[HSE06] amorphous As16Si8Te76 (remark: a learned potential made the glass): computed energy gap excluding band tails = 1.353 eV
[HSE06] a-Si0.11As0.38Se0.51 (remark: a learned potential made the glass): computed energy gap excluding band tails = 2.217 eV